Compound & Space group & System & Method & Remark & Result \\
\hline
MnS & I-4m2 & Fe substituting for Mn, 1 in 16 & DFT (r2SCAN) & - & total spin magnetic moment of the cell 1 Bohr magnetons; largest atomic spin magnetic moment 4.267 Bohr magnetons \\
SrCa12Mg6 & R-3 & - & DFT (r2SCAN) & - & V$_{zz}$(Sr) 2.75 ×10²¹ V/m²; Sr quadrupolar asymmetry parameter η$_Q$ 0.00; size of the Sr NMR quadrupolar coupling C$_Q$ 20.3 MHz; highest NQR transition frequency for Sr 3.38 MHz; V$_{zz}$(Mg) 0.42 ×10²¹ V/m²; Mg quadrupolar asymmetry parameter η$_Q$ 0.55 \\
Zn3WN4 & Pmn21 & O on N's site, site 2a at 0 0.83 0.15 & r²SCAN with HSE06 band edges & - & (+1/0) thermodynamic transition level above the valence band edge 3.10 eV; (+1/0) thermodynamic transition level below the conduction band edge 0.74 eV \\
pyrite-type PtN$_2$ & - & O replacing N (ON) & r²SCAN with HSE06 band edges & - & E$_{ZPL}$ (hole capture, initial charge 0) 1.50 eV; Franck–Condon relaxation energy on hole trapping by the 0 charge state 0.90 eV; mean phonon energy E$_{ph}$ for capture of a hole by the 0 charge state 41 meV; Huang–Rhys factor S (lower bound, hole capture, q = 0) 21.8; classical barrier for nonradiative hole capture in charge state 0 0.10 eV; photoluminescence peak energy for radiative recombination of a valence-band hole with the defect in charge state 0 0.59 eV \\
monoclinic C$_6$H$_{14}$O$_5$ & #5 & external pressure of 6 GPa & mBEEF & doubtful & electron effective mass 1.61 m₀ \\
orthorhombic IrPd$_2$In$_3$ & #65 & - & DFT (r2SCAN) & - & hyperbolic window width 0.00 eV; mean interband ε″ (800–2500 nm) 25 \\
Hg0.3125Zn0.6875Se0.875Te0.125/ZnTe on ZnTe(001) & - & - & HSE06 + spin-orbit coupling & - & conduction band step from Hg$_{0.3125}$Zn$_{0.6875}$Se$_{0.875}$Te$_{0.125}$ to ZnTe 1.318 eV; valence band step from ZnTe to Hg$_{0.3125}$Zn$_{0.6875}$Se$_{0.875}$Te$_{0.125}$ -0.245 eV; computed energy gap of Hg$_{0.3125}$Zn$_{0.6875}$Se$_{0.875}$Te$_{0.125}$ 0.916 eV; computed energy gap of ZnTe 1.989 eV \\
monoclinic Zr$_2$NbSe$_4$ & #12 & - & DFT (r2SCAN) & - & Zr 4d contribution to N(E$_F$) in states per eV per Zr atom 0.71; Nb 4d contribution to N(E$_F$) in states per eV per Nb atom 0.44; Se 4p contribution to N(E$_F$) in states per eV per Se atom 0.086 \\
orthorhombic RhAu$_5$Zn$_6$ & #71 & - & DFT (r2SCAN) & - & Rh 4d contribution to N(E$_F$) in states per eV per Rh atom 0.80; Au 5d contribution to N(E$_F$) in states per eV per Au atom 0.071; Zn 3d contribution to N(E$_F$) in states per eV per Zn atom 0.007 \\
TlAgPb2Cl6 & R3 & - & r²SCAN+rVV10 & - & ΔE$_{hull}$ 81 meV per atom; cohesion energy 3.15 eV atom⁻¹; theoretical density 5.20 g/cc; formation enthalpy with spin-orbit coupling -1.105 eV atom⁻¹ \\
Au2GeS3 & Cmc21 & - & DFT (r2SCAN) & - & powder d$_{eff}$ 20.0 pm/V; largest nonlinear optical coefficient d with fundamental and second harmonic polarised in the same direction 29.3 pm/V; Miller's delta 0.103 pm/V \\
monoclinic CsTaNiS$_3$ & #11 & - & DFT (r2SCAN) & - & V$_{zz}$(Cs) -12.2 ×10²¹ V/m²; Cs quadrupolar asymmetry parameter η$_Q$ 0.32; size of the Cs NMR quadrupolar coupling C$_Q$ 1.01 MHz; highest NQR transition frequency for Cs 0.215 MHz; V$_{zz}$(Ni) 2.32 ×10²¹ V/m²; Ni quadrupolar asymmetry parameter η$_Q$ 0.51 \\